Calculated properties

| formula | space group | theory | result |
|---|---|---|---|
| Ti₂Pb₂N | P3̄m1, trigonal | DFT-r2SCAN | cell volume V 98.15 Å³; number of atoms in the cell 5 |
| trinickel diborate kotoite | - | r2SCAN+D4 | conventional cell volume 198.4 Å³; number of atoms in the cell 22 |
| Cd₄Zn₂S₃Te₃ | Cm, monoclinic | Stillinger-Weber (force field) | unit-cell volume 649.1 Å³; number of formula units Z 2 |
| ZrSe2 | P21/c | DFT (LDA) | unit-cell volume (Z = 4) 266.5 Å³ |
| Sr₂PtH₄ | I4/mmm, tetragonal | DFT-r2SCAN | unit cell volume 205.3 Å³; number of formula units Z 2 |
| RbNaCoI₄ | P2₁/m, monoclinic | r2SCAN+U+rVV10 | cell volume V (Z = 2) 542.5 Å³; volume per atom 38.75 Å³ |
| Rb₂FeCrSe₄ | Fddd, orthorhombic | r2SCAN+rVV10 | unit cell volume 1875 Å³; number of formula units Z 8; volume per atom 29.29 Å³ |
| Zr₂TiSe₃H₃I₃ | Cm, monoclinic | r2SCAN+D3(BJ) | volume of the conventional unit cell 480.6 Å³; number of formula units Z 2 |
| MgCdGe₂As₄ | I4̄, tetragonal | SevenNet-0+D3(BJ) (machine-learned potential) | volume of the unit cell 398.3 Å³; number of formula units Z 2; volume per atom 24.89 Å³ |
| KHBr₂ | I4/mcm, tetragonal | r2SCAN+rVV10 | cell volume 424.6 Å³; number of formula units Z 4; volume per atom 26.54 Å³ |
| Zr4Ru4Rh3As6 | I4/mmm | DFT-PBE | cell volume (34 atoms) 551.8 Å³ |
| Pb15BiTe16 | Im-3m | HSEsol | cell volume (64 atoms) 2129 Å³ |
| In2Al3As5 | Imm2 | DFT-PBEsol | conventional cell volume 496.9 Å³; number of atoms in the cell 20 |
| SrAs₂O₆ | P6₃/mcm, hexagonal | DFT-r2SCAN | unit cell volume (Z = 2) 224.3 Å³ |
| InAl3PSb3 | R3m | DFT-PBEsol | conventional cell volume (hexagonal axes) 675.6 Å³; number of formula units Z 3 |
| TlPb₂F₇ | C2/m, monoclinic | r2SCAN+rVV10 | cell volume V 310.8 Å³; number of formula units Z 2; volume per atom 15.54 Å³ |
| PbMnTe2 | C2/m | DFT-PBE | conventional cell volume (8 atoms) 235.8 Å³ |
| PdAuSn | I4mm | DFT-HSE06 | volume of the conventional unit cell (Z = 2) 108.8 Å³ |
| Na₂H₁₁PO₈ | Pmn2₁, orthorhombic | PET-OMat-S+D3(BJ) (machine-learned potential) | volume of the conventional unit cell (Z = 2) 414.5 Å³; volume per atom 9.421 Å³ |
| Pd₅C₃Bi | C2, monoclinic | DFT-r2SCAN | cell volume V 2065 Å³; number of atoms in the cell 144 |
| MgZnSc4O8 | F-43m | SevenNet-0+D3(BJ) (machine-learned potential) | unit cell volume 671.3 Å³; number of atoms in the cell 56 |
| ordered In₀.₅Al₀.₅N | Cm, monoclinic | PET-MAD-S 1.6+D3(BJ) (machine-learned potential) | volume of the unit cell 304.8 Å³; number of atoms in the cell 24 |
| PdTeSe | P3m1 | PET-OMAD-S (machine-learned potential) | unit cell volume 63.90 Å³; number of atoms in the cell 3 |
| SiGe₃O₈ | C2/m, monoclinic | DFT-r2SCAN | volume of the unit cell 213.8 Å³; number of formula units Z 2 |
| CuPt-ordered InGaSb₂ | - | r2SCAN+rVV10 | volume of the conventional unit cell (hexagonal axes) 378.6 Å³; number of formula units Z 3 |
| Hf₂TiMnAl₃ | P6mm, hexagonal | SevenNet-l3i5 (machine-learned potential) | cell volume (7 atoms) 121.4 Å³ |
| Au₈Al | C2/m, monoclinic | EAM (force field) | conventional cell volume 306.0 Å³; number of atoms in the cell 18; volume per atom 17.00 Å³ |
| InGa2AlSb4 | Cm | DFT (LDA) | volume of the conventional unit cell 475.1 Å³; number of formula units Z 2 |
| γ-lithium orthophosphate | - | DFT (LDA) | cell volume 303.1 Å³; number of atoms in the cell 32 |
| Si3GeO8 | P1 | MACE-MPA-0 (machine-learned potential) | unit cell volume (12 atoms) 217.3 Å³ |
| Cu₉InSn₂ | P2, monoclinic | DFT-PBEsol | cell volume 166.9 Å³; number of formula units Z 1 |
| K2PtCl6-type (NH₄)₂ReBr₆ | - | r2SCAN+rVV10 | volume of the unit cell (Z = 4) 1102 Å³; volume per atom 16.20 Å³ |